DFT results

[DFT-r2SCAN] Cu3Au3Al2 (Immm): colour CIELAB (L*) = 86, colour CIELAB (a*) = 4, colour CIELAB (b*) = 21, colour CIELAB (C*) = 21
[r2SCAN+rVV10] BeAsBr (Cmcm): field gradient Vzz (Be) = -0.36 ×10²¹ V/m², field gradient's asymmetry (Be) = 0.54, quadrupole coupling size (Be) = 0.455 MHz, highest NQR line (Be) = 0.238 MHz, field gradient Vzz (As) = -29.3 ×10²¹ V/m², field gradient's asymmetry (As) = 0.45
[r2SCAN+rVV10] AgInGa₄Te₈ (C2), T = 600 K: lattice thermal conductivity within one 100 nm grain (a) = 0.84 W/(m K), lattice thermal conductivity within one 100 nm grain (b) = 0.88 W/(m K), lattice thermal conductivity within one 100 nm grain (c) = 0.82 W/(m K)
[r2SCAN with HSE06 band edges] half-Heusler VRuSb (F4̄3m), ruthenium vacancy (Vac_Ru), in the growth environment that most promotes this defect (remark: further charges may be stable): formation energy with Fermi level at valence band top (charge +2) = 0.84 eV
[r2SCAN with HSE06's shift] amorphous 47.1Ta₂O₅·52.9TiO₂ (remark: a learned potential made the glass): calculated Tauc gap = 4.210 eV, refractive index at 633 nm = 2.220
[r2SCAN+rVV10] Pr(0001) on MgMoN₂(0001) (remark: this method failed a lab check: work of separation): work of separation = 2.51 J/m²
[DFT-r2SCAN] BaMg₆Zn₃ (P2₁/m): field gradient Vzz (Ba) = 4.84 ×10²¹ V/m², field gradient's asymmetry (Ba) = 0.88, quadrupole coupling size (Ba) = 27.6 MHz, highest NQR line (Ba) = 15.5 MHz
[DFT-r2SCAN] CaIrF₆ (R3̄): volume = 15 Å³ per atom
[rVV10] Sb₃AsS₆ (P2₁/m), isolated sheet, thickness 1 layer: formation energy = -0.2 eV per atom
[r2SCAN+rVV10] Sn₃Ge (P4̄m2): shear modulus = 29 GPa, Young's modulus = 73 GPa
[DFT-PBEsol] In₃Ga₂P₄As (I4̄m2): volume = 24 Å³ per atom
[DFT-PBEsol] Hf₂Zr₃C₅ (C2/m): density of states within about 0.2 eV of the Fermi level = 0.151 states/eV per atom, shear modulus (Hill average) = 178.0 GPa, Young's modulus (Hill average) = 428.7 GPa, Poisson's ratio (Hill average) = 0.204, longitudinal speed of sound in a polycrystal = 7.230 km/s, transverse speed of sound in a polycrystal = 4.408 km/s